| compound | symmetry | system | theory | result |
|---|---|---|---|---|
| InPPt$_5$ | No. 123 | (001) surface plane, terminated by a half layer of P over 2 Pt | r2SCAN meta-GGA | γ$_{surf}$ 1.40 J/m² |
| FeIn$_2$O$_6$Sc | No. 146 | - | r2SCAN+U | ΔH$_f$ -2.33 eV per atom |
| C$_{20}$H$_{14}$F$_4$O$_4$ | No. 2 | - | r2SCAN+rVV10 | C$_{24}$ -29.8 GPa; C$_{25}$ 0.0 GPa; C$_{26}$ -0.8 GPa; C$_{34}$ -7.8 GPa; C$_{35}$ -3.5 GPa; C$_{36}$ 0.0 GPa |
| CsLiO$_3$Th | No. 63 | - | r2SCAN shifted to the HSE06 gap | lowest photon energy with direct absorption coefficient α$_{dir}$ ≥ 1 μm⁻¹ 5.81 eV; calculated absorption onset energy minus bandgap 0.50 eV; lowest photon energy with direct absorption coefficient α$_{dir}$ ≥ 10 μm⁻¹ 6.41 eV; direct absorption coefficient at 589 nm 0.00 per μm; photovoltaic efficiency limit of a 0.5 μm film from direct optical transitions 0.0 % |